First-principles data

Task: estimate the r2SCAN+rVV10 result for Br1 F1 Ga2 La5 Ni2 Pt1 Si3 [P3m1].
Answer: flatness of the crystal's equilibrium form 3.75, largest {hkl} Wulff area fraction 62 %, weighted surface energy γ̄ (Wulff shape) 0.68 J m-2, formation energy E<sub>f</sub> of 5 nm NPs -1.141 eV per atom and ECS sphericity 0.70